r2SCAN gives InLaCd₂Si (space group I4mm) (remark: doubtful) a conventional cell volume (Z = 2) of 239.2 Å³.
r2SCAN predicts that Mg2ZrMoN4 (space group P2/m) has a conventional cell volume of 84.84 Å³ and a number of formula units Z of 1.
SevenNet-0 (machine-learned potential) predicts that LaNiO3 (space group R-3c) has a conventional cell volume (hexagonal axes) of 352.0 Å³, a number of formula units Z of 6 and a volume per atom of 11.73 Å³.
r2SCAN+U predicts that FeCo₂Zn₂O₅ (space group C2) has a conventional cell volume of 239.2 Å³ and a number of atoms in the cell of 20.
MACE-MPA-0 (machine-learned potential) predicts that Th₂P₂SeS (space group P2₁/m) has a conventional cell volume (12 atoms) of 265.0 Å³.
r2SCAN predicts that TcRuSrNaO₆ (space group P2₁) has a conventional cell volume of 232.2 Å³ and a number of formula units Z of 2.
PBEsol predicts that scandium tantalate (space group Cmc2₁) has a conventional cell volume of 302.7 Å³ and a number of formula units Z of 4.
r2SCAN+U predicts that Ag5Fe3O8 (space group R-3m) has a conventional cell volume (hexagonal axes) of 620.6 Å³ and a number of atoms in the cell of 48.
SevenNet-0 (machine-learned potential) predicts that Ti2AgAl8 (space group P4/mmm) has a conventional cell volume of 182.7 Å³, a number of formula units Z of 1 and a volume per atom of 16.61 Å³.
r2SCAN gives PdCaGeSi₂ (space group I4mm) a conventional cell volume (Z = 2) of 183.6 Å³.
r2SCAN+D3(BJ) predicts that AlBiSb₂S₆ (space group R3m) has a conventional cell volume (hexagonal axes, 30 atoms) of 693.1 Å³.
r2SCAN+rVV10 gives ScLaSb (space group I4/mmm) a conventional cell volume of 343.7 Å³ and a number of atoms in the cell of 12.